Calculated properties

* Cr1 Cu4 Li3 O8 (space group C2/m, #12): r²SCAN+U DOS at the Fermi level 0.21 per eV per atom
* Ag1 Hf1 Mg1 Zn1 (space group F-43m, #216): DFT-LDA (remark: without LO-TO splitting) top zone-centre optical mode 255 cm^-1